Computed values

When a 2D form of TaSe2 (bilayer, parallel stacking, Se over Se) is calculated with r²SCAN+D3(BJ), the density of states within about 0.2 eV of the Fermi energy is 0.549 states/eV per atom and the interlayer binding energy of the bilayer is 0.311 J/m^2.